- barium copper sulfur fluoride [P4/nmm], missing F atom (V_F): r2SCAN with HSE06 band edges E(0/+) - E_VBM 1.97 eV, E_CBM - E(0/+) 0.80 eV
- monoclinic double perovskite CaMoO6Sr2, Co atom occupying a Mo lattice site (Co_Mo): r2SCAN with HSE06 band edges E(0/+) - E_VBM 0.99 eV, E_CBM - E(0/+) 2.80 eV, E(-/0) - E_VBM 1.32 eV, E_CBM - E(-/0) 2.46 eV, E(2-/-) - E_VBM 2.18 eV, E_CBM - E(2-/-) 1.60 eV
- PbFCl-type FNdS, H interstitial defect (H_i): HSE06 hybrid DFT (remark: 4f levels left out) E(0/+) - E_VBM 2.13 eV, E_CBM - E(0/+) 0.02 eV
- ZnO [P63mc], C on O's site, site 2b at 1/3 2/3 0.96: DD-RSH-CAM E(3+/4+) - E_VBM 1.66 eV, E_CBM - E(3+/4+) 2.12 eV, E(-/0) - E_VBM 3.31 eV, E_CBM - E(-/0) 0.47 eV
- Cu3PS2Se2 [Pmn21], N atom occupying a Se lattice site (N_Se), 2a (0, 0.14, 0.61): r2SCAN with HSE06 band edges E(-/0) - E_VBM 0.06 eV, E_CBM - E(-/0) 1.51 eV
- monoclinic zirconium dioxide [P21/c], C atom occupying an O lattice site (C_O): PBE0 (remark: C_O(+6) may not be converged; the host may rearrange around C_O(+4)) E(4+/6+) - E_VBM 2.84 eV
- ZnS [P3m1], Li on Zn's site, site 1b at 1/3 2/3 0.13: r2SCAN with HSE06 band edges (remark: further charges may be stable) E(-/0) - E_VBM 0.42 eV, E_CBM - E(-/0) 2.96 eV [observed: ZnS (phase not stated): defect level above the valence band 150 meV (for Li, acceptor)]
- NaSn2(PO4)3 [R-3c], interstitial O: HSE06 hybrid DFT E(0/+) - E_VBM 1.27 eV, E_CBM - E(0/+) 4.09 eV, E(2-/0) - E_VBM 3.62 eV, E_CBM - E(2-/0) 1.74 eV
- PbUO2(SeO3)2 [Pmc21], Nb on U's site: DD-RSH-CAM E(+/2+) - E_VBM 1.41 eV, E_CBM - E(+/2+) 3.97 eV, E(0/+) - E_VBM 1.86 eV, E_CBM - E(0/+) 3.52 eV, E(-/0) - E_VBM 2.02 eV, E_CBM - E(-/0) 3.35 eV
- Hf2N2Se [P63/mmc], C on N's site: r2SCAN with HSE06 band edges E(-/0) - E_VBM 0.27 eV, E_CBM - E(-/0) 1.20 eV
- olivine-type Ca2Se4Si, H interstitial defect (H_i): r2SCAN+rVV10 with HSE06 band edges E(-/+) - E_VBM 1.81 eV, E_CBM - E(-/+) 1.65 eV
- CdHg3S4 [Pmn21], H interstitial defect (H_i): HSE06 hybrid DFT E(0/+) - E_VBM 0.89 eV, E_CBM - E(0/+) 0.00 eV
- 2H-tin disulfide [P-3m1], Sn self-interstitial (Sn_i): r2SCAN+rVV10 with HSE06 band edges (remark: further charges may be stable) E(3+/4+) - E_VBM 0.63 eV, E_CBM - E(3+/4+) 1.69 eV, E(2+/3+) - E_VBM 0.74 eV, E_CBM - E(2+/3+) 1.58 eV, E(0/2+) - E_VBM 1.85 eV, E_CBM - E(0/2+) 0.47 eV
- AsPSiZn [Cc], Si-on-Zn antisite (Si_Zn): r2SCAN with HSE06 band edges E(+/2+) - E_VBM 1.23 eV, E_CBM - E(+/2+) 0.58 eV, E(0/+) - E_VBM 1.58 eV, E_CBM - E(0/+) 0.23 eV
- AlIn3Sb4 [P-43m], Mg atom occupying an Al lattice site (Mg_Al): DD-RSH-CAM E(-/0) - E_VBM 0.02 eV, E_CBM - E(-/0) 0.90 eV
- ferroelectric orthorhombic hafnia, Lu atom occupying a Hf lattice site (Lu_Hf): PBE0 (remark: the host may rearrange around Lu_Hf(+1)) E(0/+) - E_VBM 0.82 eV
- MgCdSe2 [P3m1], V on Mg's site: HSE06 hybrid DFT E(0/+) - E_VBM 1.28 eV, E_CBM - E(0/+) 1.08 eV
- FO3ScTe [Pnna], H interstitial defect (H_i): HSE06 hybrid DFT E(0/+) - E_VBM 3.34 eV, E_CBM - E(0/+) 1.25 eV, E(-/0) - E_VBM 3.39 eV, E_CBM - E(-/0) 1.20 eV
- Ruddlesden–Popper Sr3Ti2O7 [I4/mmm], N on O's site, site 8g at 0 0.5 0.1: r2SCAN with HSE06 band edges E(2+/3+) - E_VBM 1.13 eV, E_CBM - E(2+/3+) 2.31 eV
- B4Ba2O11Sc2 [C2/c], missing Ba atom (V_Ba): HSE06 hybrid DFT (remark: further charges may be stable) E(-/0) - E_VBM 0.73 eV, E_CBM - E(-/0) 4.59 eV, E(2-/-) - E_VBM 0.84 eV, E_CBM - E(2-/-) 4.47 eV
- low quartz (silica), Cu interstitial defect adjacent to a Mg atom occupying a Si lattice site (Cu_i–Mg_Si): PBE0 (remark: Mg_Si–Cu_i(0) can rearrange into a lower defect; Mg_Si–Cu_i can rearrange into a lower defect) E(-/0) - E_VBM 4.35 eV
- MgSiSr [Pnma], Si self-interstitial (Si_i): r2SCAN with HSE06 band edges (remark: further charges may be stable) E(0/2+) - E_VBM 0.10 eV, E_CBM - E(0/2+) 0.25 eV
- Li8N2Se [I41md], missing N atom (V_N): DD-RSH-CAM E(2+/3+) - E_VBM 0.91 eV, E_CBM - E(2+/3+) 2.83 eV, E(+/2+) - E_VBM 1.62 eV, E_CBM - E(+/2+) 2.12 eV, E(0/+) - E_VBM 3.47 eV, E_CBM - E(0/+) 0.26 eV
- brookite titanium dioxide [Pbca], missing O atom (V_O), 8c (0.18, 0.51, 0.35): DD-RSH-CAM (remark: further charges may be stable) E(+/2+) - E_VBM 4.66 eV, E_CBM - E(+/2+) 0.02 eV, E(0/+) - E_VBM 4.68 eV, E_CBM - E(0/+) 0.00 eV